Computed values

PBEsol on HSE06 bands + spin-orbit coupling run on wurtzite CdS, valence-band holes finished: maximum phonon energy = 37 meV
r²SCAN run on Ti8CuAg3 [P4/mmm] finished: maximum phonon energy = 38 meV
r²SCAN run on tetragonal CaTaIr2Al [I-4m2] finished: maximum phonon energy = 43 meV
r²SCAN run on orthorhombic HfAsS [Immm] finished: maximum phonon energy = 42 meV